[HSE06] InAl3As4 (I-42m): computed least direct gap = 2.17 eV
[r²SCAN] orthorhombic CaYO(BO3) (No. 62): formation energy = -3.38 eV/atom
[r²SCAN+rVV10] monoclinic Ba2CaLaSb3 (No. 9): volume = 36.1 Å³/atom
[r²SCAN] LuAl3 (Pm-3m), on the lattice of ScAl3: electron-phonon coupling constant λ = 0.196, electrons' mean free path at 300 K = 25.94 nm
[LDA] tetragonal CsAlCl4 (No. 88): depth of absorption at 30.4 nm by TDDFT = 216.5 nm, depth of absorption at 58.4 nm by TDDFT = 13.1 nm, reflectance at 30.4 nm by TDDFT = 0.27 %, reflectance at 58.4 nm by TDDFT = 7.3 %, depth of absorption at 30.4 nm over that at 58.4 nm = 16.5
[PBE+D3(BJ)] monoclinic As2SSe2 (No. 8), atomically thin sheet, 2 layers thick: cleavage energy = 0.49 J/m2
[r²SCAN+rVV10] triclinic TlSbS2 (No. 2): density = 6.05 g/cm³, energy above competing phases = 17 meV/atom, cohesive energy = 3.23 eV/atom [experiment: TlSbS2 (weissbergite, P-1): density = 6.1 g/cm³ (X-ray)]
[PBEsol] tetragonal ordered Ga0.5Al0.5Sb (No. 115): elastic constant C33 = 81.18 GPa, elastic constant C44 = 38.19 GPa, Poisson's ratio (Hill average) = 0.260, Vickers hardness (empirical estimate) = 4.559 GPa, longitudinal speed of sound in a polycrystal = 4.365 km/s, transverse speed of sound in a polycrystal = 2.485 km/s [experiment: Ga0.5Al0.5Sb (alloy, F-43m): Knoop hardness = 335 kgf/mm² (polycrystal)]
[r²SCAN+rVV10] orthorhombic CuF2 (No. 29): computed least direct gap = 1.29 eV
[PBE] TiVAl6 (P4/mmm): volume = 15.3 Å³/atom
[r²SCAN] HfTiB2 (P4/mmm): density of states within about 0.2 eV of the Fermi level = 0.547 states/eV per atom, mean Fermi velocity = 6.528 10⁵ m/s, shear modulus (Hill average) = 88.60 GPa, Young's modulus (Hill average) = 227.0 GPa, elastic constant C11 = 283.0 GPa, elastic constant C12 = 174.9 GPa
[r²SCAN] LiY2Zn2 (P4/mbm): least plasma energy over polarisations = 2.92 eV, share of sunlight that a flat surface absorbs = 38 %, plasmonic quality −ε1/ε2 at 300 nm = 0.00, reflectance at 300 nm = 25 %, transmittance of daylight through a film 10 nm thick = 33 %
[rev-vdW-DF2] AuCu3-type MgPd3 (remark: doubtful): mean Fermi velocity = 3.484 10⁵ m/s
[PET-OMAD-S (machine-learned potential)] rhombohedral Sb, +1% isotropic strain within the (10-10) plane: energy relative to the unstrained cell = 1.249 meV/atom, mean in-plane stress, positive in tension = 0.677 GPa
[HSE06] CoMnSe2 (Pc): computed least direct gap = 2.26 eV
[r²SCAN] Mn5Au3Ga (Amm2): volume = 15.8 Å³/atom
[PBEsol] rock-salt SrSe (Fm-3m), -1.5% biaxial strain in the (001) plane (remark: without LO-TO splitting): highest zone-center phonon = 152 cm-1 [experiment: unstrained SrSe (Fm-3m): zone-centre TO phonon = 141 cm⁻¹]
[r²SCAN] monoclinic RaAg3(PO4)2 (No. 12): density = 6.28 g/cm³, energy above competing phases = 49 meV/atom, cohesive energy = 4.65 eV/atom
[r²SCAN] orthorhombic ScMoC2 (No. 59): volume = 11.2 Å³/atom
[r²SCAN] orthorhombic CdSi2Te (No. 17): shear modulus = 22 GPa, Young's modulus = 59 GPa
[HSE06] CuAu-I Ga0.5Al0.5As, +1.2% isotropic strain within the (110) plane: computed band gap = 1.71 eV
[r²SCAN] hexagonal LiLuHg6 (No. 187): formation energy = -0.27 eV/atom
[PBEsol] wurtzite MgSe (No. 186): lowest optical phonon at the zone centre (negative if imaginary) = 53.79 cm⁻¹, mean lattice thermal conductivity at 300 K = 16.03 W/(m K), lattice thermal conductivity across the c axis at 300 K = 15.05 W/(m K), lattice thermal conductivity along the c axis at 300 K = 17.99 W/(m K), mean lattice thermal conductivity at 300 K with a single isotope of each element = 17.08 W/(m K)
[r²SCAN] triclinic LiSi2BO6 (No. 1): magnetic moment = 0.00 μB/atom
[r²SCAN+U] Co2FeSb3O12 (I41md): computed band gap = 1.43 eV
[r²SCAN] rhombohedral Ba2NiTeO6 (No. 166): density = 6.63 g/cm³, energy above competing phases = -48 meV/atom, cohesive energy = 4.92 eV/atom
[PET-OMAD-S (machine-learned potential)] rhombohedral CoAl (No. 166): volume = 11.2 Å³/atom
[r²SCAN] triclinic LaBiIrO6 (No. 2): lead of parallel spins with both orders on one structure = -195.7 meV per magnetic atom, change of the lead of parallel spins for each 1% more volume = -2.52 meV per magnetic atom, excess volume of parallel spins over the opposed order = -0.31 %, size of the moments with parallel spins over that in the opposed order = 0.83
[PBEsol] hexagonal SrAu2 (No. 191): formation energy = -0.67 eV/atom
[r²SCAN+U fit to orders, mean field] monoclinic Fe(OH)2F (No. 9), transition: Néel: mean-field Néel temperature by the fit to orders = 634 K
[r²SCAN+U] trigonal Ca2CdWO6 (No. 163): formation energy = -2.56 eV/atom
[r²SCANh] rhombohedral ScAlCO (No. 166): formation energy = -1.95 eV/atom